Co₂NiSi₃ (P3̄m1) by PBE -> cell volume V (Z = 1) 65.38 Å³
Ag2GaAl6 (C2/m) by PET-MAD-S 1.6 (machine-learned potential) (remark: doubtful) -> volume of the conventional unit cell (Z = 2) 291.9 Å³
Nd₂Cu₂Hg (P4/mbm) by rev-vdW-DF2 -> unit cell volume (10 atoms) 223.4 Å³
AlGa3PAs3 (Pm) by GFN1-xTB (tight binding) -> unit cell volume 184.3 Å³, number of formula units Z 1
CsRbInGaO₄ (I4̄) by r2SCAN -> conventional cell volume (16 atoms) 299.0 Å³
TiCoGe (P6̄2m) by PBEsol -> unit-cell volume (9 atoms) 119.3 Å³, volume per atom 13.26 Å³
HfZrCS (P6₃mc) by r²SCAN+SOC -> unit cell volume (Z = 2) 121.3 Å³
SrAg3In (Cm) by r2SCAN -> volume of the unit cell 243.6 Å³, number of atoms in the cell 10, volume per atom 24.36 Å³
Sc₂Ge₂O₇ (Fd3̄m) by MACE-MPA-0 (machine-learned potential) -> conventional cell volume 919.7 Å³, number of formula units Z 8
(NH₄)₂S₂O₈ (P2₁/c) by r²SCAN+rVV10 -> cell volume 360.4 Å³, number of formula units Z 2
NbV₂SnO₈ (Immm) by PET-OMat-S (machine-learned potential) -> volume of the conventional unit cell 276.0 Å³, number of atoms in the cell 24
PtNi₃ (R3̄m) by r2SCAN -> unit cell volume (hexagonal axes, 12 atoms) 142.7 Å³, volume per atom 11.90 Å³
Rb₃LuGe₃O₉ (Cmcm) by r2SCAN -> conventional cell volume (Z = 4) 1177 Å³, volume per atom 18.39 Å³
SrCaFe₂O₆ (Fm3̄m) by r²SCAN+U -> cell volume V (40 atoms) 444.4 Å³, volume per atom 11.11 Å³
Ga₂Th₂O₇ (Fd3̄m) by r2SCAN -> unit cell volume 1120 Å³, number of atoms in the cell 88
YTiGe (I4/mmm) by SevenNet-0 (machine-learned potential) -> unit cell volume 255.2 Å³, number of formula units Z 4, volume per atom 21.26 Å³